When CCa2I2O3 (P321, no. 150) is calculated with DFT-r2SCAN, the unit cell volume (8 atoms) is 200.2 Å³.
When Cs2F12ScV3 (R-3m, no. 166) is calculated with r²SCAN+U, the unit cell volume (hexagonal axes, 54 atoms) is 896.9 Å³ and the volume per atom is 16.61 Å³.
We ran DFT (LDA) on tetragonal strontium acetylide and found that its volume of the conventional unit cell is 106.5 Å³ and its number of atoms in the cell is 6.
When Pd5Bi2 (C2/m) is calculated with DFT-r2SCAN, the cell volume (28 atoms) is 505.7 Å³ and the volume per atom is 18.06 Å³.
We ran optB86b-vdW on CaCuSi3 (I4mm) and found that its unit cell volume (Z = 2) is 169.7 Å³.
We ran DFT-HSE06 on BiCSc3 (R-3m, no. 166) and found that its cell volume (hexagonal axes) is 282.6 Å³, its number of formula units Z is 3 and its volume per atom is 18.84 Å³.
We ran MACE-MPA-0 (machine-learned potential) on Sr4ZnIn3 (P4/mmm) and found that its conventional cell volume is 265.2 Å³ and its number of atoms in the cell is 8.
We ran DFT-r2SCAN on InNb3(PO4)6 (R3) and found that its unit cell volume (hexagonal axes, Z = 3) is 1464 Å³.
We ran DFT-r2SCAN on Ag3Au2 (C2/m, no. 12) and found that its conventional cell volume (Z = 2) is 173.7 Å³.
When ScI3 (scandium(III) iodide) (R-3, no. 148) is calculated with rVV10, the unit cell volume (hexagonal axes, Z = 6) is 908.4 Å³.
When AgAl (P2_1/m, no. 11) is calculated with PET-OMat-S (machine-learned potential), the unit cell volume (Z = 4) is 138.4 Å³ and the volume per atom is 17.29 Å³.
We ran CHGNet 0.3.0 (machine-learned potential) on O5RuW (Amm2, no. 38) and found that its volume of the conventional unit cell (14 atoms) is 189.4 Å³.
When rhombohedral perovskite potassium metaniobate is calculated with vdW-DF-cx, the unit-cell volume (hexagonal axes) is 194.1 Å³ and the number of formula units Z is 3.
We ran r²SCAN+rVV10 on TlCl (thallium monochloride) (Cmcm, no. 63) and found that its cell volume V is 234.9 Å³ and its number of atoms in the cell is 8.
We ran DFT-r2SCAN on Au2Ga2YZn (P-3m1, no. 164) and found that its cell volume V (Z = 1) is 111.8 Å³.
When HfTa (P4/mmm, no. 123) is calculated with DFT-PBE, the unit cell volume is 40.75 Å³, the number of atoms in the cell is 2 and the volume per atom is 20.37 Å³.
We ran DFT-PBEsol on C4PbSi4Sn (P3m1, no. 156) and found that its unit-cell volume is 142.6 Å³ and its number of atoms in the cell is 10.
We ran DFT-r2SCAN on AgBSe2 (Cc, no. 9) and found that its unit cell volume is 372.8 Å³, its number of formula units Z is 4 and its volume per atom is 23.30 Å³.
When AlBCu2S4 (I-4, no. 82) is calculated with DFT-r2SCAN, the volume of the conventional unit cell is 258.4 Å³ and the number of formula units Z is 2.
We ran DFT-PBE on BaGePt (P-6m2, no. 187) and found that its unit cell volume is 81.11 Å³ and its number of atoms in the cell is 3.
When Ag4Zr (C2/m, no. 12) is calculated with SevenNet-l3i5 (machine-learned potential), the unit cell volume (10 atoms) is 187.6 Å³.
When GaN2Sb (P3m1, no. 156) is calculated with DFT-PBEsol, the unit cell volume (4 atoms) is 63.16 Å³.
When Cu6Ni (R-3, no. 148) is calculated with WC, the unit-cell volume (hexagonal axes) is 237.5 Å³, the number of formula units Z is 3 and the volume per atom is 11.31 Å³.
We ran r²SCAN+rVV10 on V2O5 (divanadium pentoxide) (P1, no. 1) and found that its cell volume V (Z = 10) is 812.7 Å³ and its volume per atom is 11.61 Å³.